DFT results

Fd-3m NdPt2(111) on P63mc AlN(11-20) | r2SCAN+rVV10 with HSE06 band edges (remark: this method failed a lab check: a barrier's change between two metals on one substrate; 4f levels left out) | n-type SBH 2.53 eV | p-type SBH 3.11 eV
4H-SiC with a BInO3 overlayer | r2SCAN with hybrid band edges (remark: a learned potential made the glass; this method failed a lab check: barrier for electrons) | conduction band offset (BInO3 relative to 4H-SiC) -1.116 eV
tetragonal trinickel phosphide (110) on NaCl-type lithium hydride (100) | r2SCAN+rVV10 with HSE06 band edges (remark: this method failed a lab check: a barrier's change between two metals on one substrate) | n-type SBH 1.35 eV | p-type SBH 2.61 eV
Pnma NiSi(001) on P42/nmc ZrO2(001) | r2SCAN+rVV10 with HSE06 band edges (remark: this method failed a lab check: a barrier's change between two metals on one substrate) | n-type SBH 1.58 eV | p-type SBH 4.11 eV
titanium nitride (110)–ML α-In2Se3 (tetrahedral indium down) interface | r2SCAN+rVV10 with HSE06 band edges (remark: the sheet didn't stay whole; this method failed a lab check: a barrier's change between two contacts, against spectra) | n-type SBH 0.055 eV | p-type SBH 1.483 eV
cubic TiRu(111) on monoclinic AlGa3N4(010) [wurtzite (11-20)] | r2SCAN+rVV10 with HSE06 band edges (remark: this method failed a lab check: a barrier's change between two metals on one substrate) | n-type SBH 1.40 eV | p-type SBH 2.33 eV
rutile iridium oxide (101) on cubic cadmium sulfide (110) | r2SCAN+rVV10 with HSE06 band edges (remark: this method failed a lab check: a barrier's change between two metals on one substrate) | n-type SBH 0.513 eV | p-type SBH 1.60 eV
I4/mcm Ta2B(211) on F-43m InAs(110) | r2SCAN+rVV10 with HSE06 band edges (remark: this method failed a lab check: a barrier's change between two metals on one substrate) | n-type SBH -0.61 eV | p-type SBH 0.90 eV
rhodium(100)–ML bismuth oxyiodide interface | r2SCAN+rVV10 with HSE06 band edges (remark: this method failed a lab check: a barrier's change between two contacts, against spectra) | n-type SBH -0.376 eV | p-type SBH 2.43 eV
gold(001) on top of hafnium oxide (001) (baddeleyite structure) | r2SCAN+rVV10 with HSE06 band edges | n-type SBH 2.18 eV; vs measured: Au on HfO2: Schottky barrier for electrons = 3.7 eV (film, internal photoemission)
P42/nmc Nb4O5(201) on P63/mmc InGaO3(10-10) | r2SCAN+rVV10 with HSE06 band edges (remark: this method failed a lab check: a barrier's change between two metals on one substrate) | n-type SBH 0.113 eV | p-type SBH 3.18 eV
hafnium digermanide/cadmium selenide (10-10) Schottky junction | r2SCAN with HSE06 band edges (remark: this method failed a lab check: a barrier's change between two contacts on one III–V crystal; this method failed a lab check: a barrier's change between two nitrides or other such compounds on Si or Ge) | n-type SBH -0.48 eV | p-type SBH 1.89 eV